Computed values

[r2SCAN meta-GGA] BaNiP2 (Cmcm): volume per atom = 22.1 Å^3/atom